[DFT (r2SCAN)] BaBi2Mo4O16 (C2/c, #15): per-axis rms displacement of Ba atoms from equilibrium at 0 K = 0.042 Å, per-axis rms displacement of Bi atoms from equilibrium at 0 K = 0.035 Å, per-axis rms displacement of Mo atoms from equilibrium at 0 K = 0.037 Å, per-axis rms displacement of O atoms from equilibrium at 0 K = 0.064 Å
[DFT (r2SCAN)] ω-titanium: per-axis rms displacement of Ti atoms from equilibrium at 0 K = 0.045 Å
[DFT (r2SCAN)] double perovskite NaLa2TaO6: per-axis rms displacement of Na atoms from equilibrium at 0 K = 0.058 Å, per-axis rms displacement of La atoms from equilibrium at 0 K = 0.035 Å, per-axis rms displacement of Ta atoms from equilibrium at 0 K = 0.028 Å, per-axis rms displacement of O atoms from equilibrium at 0 K = 0.059 Å
[r²SCAN+rVV10] neptunium triiodide (Cmcm, #63): per-axis rms displacement of Np atoms from equilibrium at 0 K = 0.035 Å, per-axis rms displacement of I atoms from equilibrium at 0 K = 0.043 Å
[DFT (r2SCAN)] Nd3BeCrS7 (P63, #173): per-axis rms displacement of Nd atoms from equilibrium at 0 K = 0.037 Å, per-axis rms displacement of Be atoms from equilibrium at 0 K = 0.069 Å, per-axis rms displacement of Cr atoms from equilibrium at 0 K = 0.042 Å, per-axis rms displacement of S atoms from equilibrium at 0 K = 0.051 Å
[DFT (r2SCAN)] YRh2Si2 (I4/mmm, #139): per-axis rms displacement of Y atoms from equilibrium at 0 K = 0.038 Å, per-axis rms displacement of Rh atoms from equilibrium at 0 K = 0.032 Å, per-axis rms displacement of Si atoms from equilibrium at 0 K = 0.045 Å
[r²SCAN+U] Mn2Ge3O8 (C2/m, #12): per-axis rms displacement of Mn atoms from equilibrium at 0 K = 0.042 Å, per-axis rms displacement of Ge atoms from equilibrium at 0 K = 0.034 Å, per-axis rms displacement of O atoms from equilibrium at 0 K = 0.051 Å
[DFT (r2SCAN)] double perovskite Sr2YOsO6: per-axis rms displacement of Sr atoms from equilibrium at 0 K = 0.042 Å, per-axis rms displacement of Y atoms from equilibrium at 0 K = 0.033 Å, per-axis rms displacement of Os atoms from equilibrium at 0 K = 0.025 Å, per-axis rms displacement of O atoms from equilibrium at 0 K = 0.059 Å
[r²SCAN+rVV10] AuAlTe2 (Ibam): per-axis rms displacement of Au atoms from equilibrium at 0 K = 0.048 Å, per-axis rms displacement of Al atoms from equilibrium at 0 K = 0.056 Å, per-axis rms displacement of Te atoms from equilibrium at 0 K = 0.042 Å
[r²SCAN+U] YCu3V4O12 (C2/m, #12): per-axis rms displacement of Y atoms from equilibrium at 0 K = 0.040 Å, per-axis rms displacement of Cu atoms from equilibrium at 0 K = 0.040 Å, per-axis rms displacement of V atoms from equilibrium at 0 K = 0.037 Å, per-axis rms displacement of O atoms from equilibrium at 0 K = 0.054 Å
[DFT (r2SCAN)] LiSr3SbO6 (R-3c, #167): per-axis rms displacement of Li atoms from equilibrium at 0 K = 0.109 Å, per-axis rms displacement of Sr atoms from equilibrium at 0 K = 0.039 Å, per-axis rms displacement of Sb atoms from equilibrium at 0 K = 0.029 Å, per-axis rms displacement of O atoms from equilibrium at 0 K = 0.061 Å
[r²SCAN+rVV10] Cu(SCN)2 (P-1): per-axis rms displacement of Cu atoms from equilibrium at 0 K = 0.056 Å, per-axis rms displacement of C atoms from equilibrium at 0 K = 0.068 Å, per-axis rms displacement of N atoms from equilibrium at 0 K = 0.075 Å, per-axis rms displacement of S atoms from equilibrium at 0 K = 0.064 Å